Simulation summary

Task: estimate the r2SCAN+U result for K2NaMnO4 (Fddd).
Answer: net magnetization 0.00 μ_B/atom

Q: What does r²SCAN give for LaMg$_{2}$Au$_{2}$Zn$_{2}$ (No. 166)?
A: The number of 5d electrons per lanthanum atom in filled states is 2.5, the centre of gravity of the occupied La 5d states with respect to the Fermi energy is -2.13 eV, the number of 4f electrons per lanthanum atom in filled states is 0.2, the centre of gravity of the occupied La 4f states with respect to the Fermi energy is -1.64 eV, the number of 5d electrons per gold atom in filled states is 9.7 and the centre of gravity of the occupied Au 5d states with respect to the Fermi energy is -5.11 eV.

Task: estimate the r²SCAN result for Al$_{2}$S$_{3}$ (No. 167) (at 300 K).
Answer: 50% thermal conductivity accumulation frequency 115 1/cm and 90% thermal conductivity accumulation frequency 271 1/cm

Task: estimate the r2SCAN + spin-orbit coupling result for CB electrons in SrGa$_{2}$SiO$_{6}$ (No. 15).
Answer: thermoelectric power (TEP) at 900 K with doping of 1e+18 per cubic centimetre -531 uV/K, thermoelectric power (TEP) at 900 K with doping of 1e+19 per cubic centimetre -334 uV/K and thermoelectric power (TEP) at 900 K with doping of 1e+20 per cubic centimetre -153 uV/K

Task: estimate the r2SCAN with HSE06 band edges result for a Mo/AlAs(110) Schottky contact (remark: this method failed a lab check: a barrier's change between two contacts on one III–V crystal; this method failed a lab check: a barrier's change between two nitrides or other such compounds on Si or Ge).
Answer: E$_{c}$ − E$_{F}$ at the interface 0.819 eV and E$_{F}$ − E$_{v}$ at the interface 1.17 eV

Task: estimate the r²SCAN result for SrCu$_{9}$Si$_{2}$ (No. 141).
Answer: electric field gradient (EFG) V$_{zz}$ at strontium nuclei 1.65 ×10²¹ V/m², η of the EFG at Sr 0.00, magnitude of e²qQ/h at the Sr site 12.2 MHz, highest Sr NQR frequency 2.03 MHz, electric field gradient (EFG) V$_{zz}$ at silicon nuclei 2.98 ×10²¹ V/m² and η of the EFG at Si 0.22

Q: What does r2SCAN+U+rVV10 give for Tl$_{3}$CoBr$_{5}$ (No. 140)?
A: The formation energy relative to the convex hull is 0.0 meV per atom, the mass per unit volume is 6.43 g/cm³ and the spin-orbit-corrected formation energy per atom is -0.804 eV atom⁻¹.

Q: What does r²SCAN give for MgMoRu2 (Fm-3m) (remark: metallic, and in good metals electrons carry most of the heat)?
A: The Pugh's ductility index (B/G) is 2.09, the v$_{l}$ is 6.38 km s⁻¹, the transverse sound velocity is 3.44 km s⁻¹, the average sound velocity is 3.84 km s⁻¹, the θ$_{D}$ is 470 K and the amorphous limit of the lattice thermal conductivity is 1.2 W/(m·K).

Q: What does r²SCAN give for YTaN2 (P63/mmc)?
A: The frequency of the lowest Γ-point optical mode (negative values denote imaginary frequencies) is 97.63 1/cm.

Task: estimate the GGA-PBEsol result for Re$_{3}$Co (211) (No. 223) (no spin).
Answer: work function φ 4.79 eV

Task: estimate the HSE06 result for C$_{14}$H$_{12}$BrNO (No. 4).
Answer: calculated minimum direct band gap 3.83 eV and calculated SOC-corrected band gap 3.77 eV

Task: estimate the r2SCAN + spin-orbit coupling result for CB electrons in Hf$_{2}$TiPt$_{4}$Sb$_{4}$ (No. 121) (remark: The undoped crystal's own electrons and holes change the coefficient by 10 μV/K or more up to 10¹⁸ per cm³ at 900 K, and the second set's often at heavier doping and lower temperature too. Those values hang on the gap, and on giving electrons and holes the same relaxation time. HSE06 gives these bands a gap of 1.19 eV).
Answer: peak relaxation-time-normalized power factor at 300 K 13 ×10¹⁰ W/(m K² s), peak relaxation-time-normalized power factor at 600 K 33 ×10¹⁰ W/(m K² s) and peak relaxation-time-normalized power factor at 900 K 49 ×10¹⁰ W/(m K² s)

Task: estimate the HSE06 + spin-orbit coupling result for holes in AlZnLa₃S₇ (P6₃).
Answer: thermoelectric power (TEP) at 300 K with doping of 1e+18 per cubic centimetre 542 uV/K, thermoelectric power (TEP) at 300 K with doping of 1e+19 per cubic centimetre 347 uV/K, thermoelectric power (TEP) at 300 K with doping of 1e+20 per cubic centimetre 169 uV/K and thermoelectric power (TEP) at 300 K with doping of 1e+21 per cubic centimetre 58 uV/K

Q: What does r²SCAN give for Sr2Pt4Ge3As (P-4m2)?
A: The number of 5d electrons per platinum atom in filled states is 9.0, the centre of gravity of the occupied Pt 5d states with respect to the Fermi energy is -3.75 eV, the number of 4s electrons per germanium atom in filled states is 1.6, the centre of gravity of the occupied Ge 4s states with respect to the Fermi energy is -9.03 eV, the number of 4p electrons per germanium atom in filled states is 3.0 and the centre of gravity of the occupied Ge 4p states with respect to the Fermi energy is -3.75 eV.

Task: estimate the r²SCAN result for VGaO$_{3}$ (No. 161).
Answer: atomic volume 10.0 Å³/atom

Q: What does r²SCAN give for Y2CoRuSi2 (P-4m2)?
A: The L* is 73, the redness (a*) is -2, the b* is 0.00 and the CIE 1976 a,b chroma is 2.

Task: estimate the GGA-PBEsol result for Ga$_{3}$B$_{2}$NP$_{4}$ (No. 160).
Answer: bulk modulus B 120 GPa

Task: estimate the r²SCAN result for KCrS2 (R-3m).
Answer: formation energy relative to the convex hull 0.0 meV per atom, cohesive energy of the solid 3.82 eV atom⁻¹ and mass per unit volume 3.16 g/cm³

Task: estimate the r²SCAN result for MgNi$_{2}$Sn$_{2}$ (No. 59).
Answer: L* 76, redness (a*) 3, b* 5 and CIE 1976 a,b chroma 5

Q: What does HSE06 give for Nb$_{3}$Pb (No. 63)?
A: The average DOS within approximately ±0.2 eV of the Fermi level is 0.603 states/eV per atom.

Task: estimate the r²SCAN result for Y$_{2}$CuAl$_{7}$ (No. 99).
Answer: unscreened Drude plasma frequency ħω_p 3.50 eV, minimum unscreened plasma energy over polarizations 3.31 eV, energy of the lowest plasmon mode 14.45 eV, negative of the ratio of the real to the imaginary part of the permittivity at 633 nm 0.06, solar absorptance of an opaque sample 37 % and visible light transmittance of a 10 nm film 15 %

Task: estimate the r²SCAN result for RaSrGa$_{4}$O$_{8}$ (No. 44).
Answer: ΔH$_{f}$ -2.45 eV atom⁻¹

Task: estimate the r²SCAN result for Sr$_{2}$Pt$_{4}$Sn$_{3}$Sb (No. 115).
Answer: atomic volume 23.3 Å³/atom

Q: What does HSE06 give for BaAuO$_{2}$ (No. 12)?
A: The net magnetization is 0.00 μ_B/atom.